Calculated properties

Compound & Space group & Case & Method & Remark & Result \\
\hline
ordered SrTe$_{0.5}$S$_{0.5}$ & #166 & - & r2SCAN+rVV10 & - & V$_{zz}$(S) -1.37 ×10²¹ V/m²; η$_{Q}$(S) 0.00; magnitude of the S quadrupole coupling constant 2.29 MHz; highest S NQR frequency 1.15 MHz \\
CaScHfPt$_{2}$ & #119 & - & r2SCAN & - & mean imaginary part of the interband dielectric function from 800 to 2500 nm 26 \\
InGa5As6 & P31m & - & LAK & - & computed E$_{g}$ 1.1 eV \\
ZrAs on SiGe(110) & - & - & r2SCAN with HSE06 band edges & this method failed its lab check & Schottky barrier height for electrons 0.52 eV; Schottky barrier height for holes 0.51 eV \\
C$_{20}$H$_{14}$MnO$_{10}$ & #2 & - & r2SCAN+rVV10 & - & elastic constant C$_{44}$ 4.9 GPa; elastic constant C$_{55}$ 12.8 GPa; elastic constant C$_{66}$ 12.4 GPa; elastic constant C$_{14}$ -2.4 GPa; elastic constant C$_{15}$ -2.4 GPa; elastic constant C$_{16}$ 8.7 GPa \\
Mo$_{2}$Rh$_{3}$Ir$_{3}$ & #38 & - & r2SCAN & - & number of electrons in occupied 4d states per Mo atom 5.1; occupied Mo 4d band centre relative to E$_{F}$ -3.56 eV; number of electrons in occupied 4d states per Rh atom 8.2; occupied Rh 4d band centre relative to E$_{F}$ -3.49 eV; number of electrons in occupied 5d states per Ir atom 7.8; occupied Ir 5d band centre relative to E$_{F}$ -4.01 eV \\
LaAgAlIn & #216 & cell parameters taken from LaAgZnIn & r2SCAN & - & average nearest-neighbor distance 3.086 Å; average distance from the Al site to its 8 nearest neighbors 3.086 Å \\
FrKPo$_{4}$ & #123 & - & r2SCAN+rVV10 & - & V$_{zz}$(Fr) -24.8 ×10²¹ V/m²; η$_{Q}$(Fr) 0.00; V$_{zz}$(K) -1.12 ×10²¹ V/m²; η$_{Q}$(K) 0.00; magnitude of the K quadrupole coupling constant 1.63 MHz; highest K NQR frequency 0.816 MHz \\
CuTaNbS$_{4}$ & #156 & - & r2SCAN+rVV10 & - & real part of the dielectric function at 633 nm 14; ε$_{2}$ at 633 nm 6.5 \\
VCoSi & #216 & - & LDA & - & ΔH$_{f}$ -0.6 eV/atom \\
melt-quenched amorphous Al$_{33.4}$Hf$_{10}$O$_{29.4}$N$_{27.2}$ & - & - & r2SCAN+rVV10 & a learned potential made the glass & density ρ 5.137 g/cm³; Young's modulus 188 GPa; average cation CN 4.62; avg. bond length 1.934 Å; formation energy relative to the pure elements -2.36 eV/atom \\
Lu$_{4}$Sc$_{2}$C$_{3}$S$_{3}$ & #15 & - & r2SCAN & - & distance to the convex hull 23 meV atom⁻¹; cohesive energy 6.29 eV/atom; density ρ 7.60 g/cm³ \\
(1 1 3)-oriented V$_{3}$Mn$_{5}$Si$_{16}$ surface & #69 & - & r2SCAN & - & surface energy 1.9 J/m^2 \\
Ti$_{7}$Se & #225 & - & r2SCAN & - & rigidity modulus 37 GPa; Young's modulus 101 GPa \\
Y3Mg3PdCuZn & P-6 & - & r2SCAN & - & ρ(300 K) 40 μΩ cm \\
B$_{4}$C & #8 & - & PBE & in the model cell's axes, which needn't be the real crystal's & elastic modulus C$_{11}$ 497 GPa; elastic modulus C$_{12}$ 98.8 GPa; elastic modulus C$_{13}$ 92.8 GPa; elastic modulus C$_{33}$ 549 GPa; elastic modulus C$_{44}$ 202 GPa; elastic modulus C$_{66}$ 185 GPa \\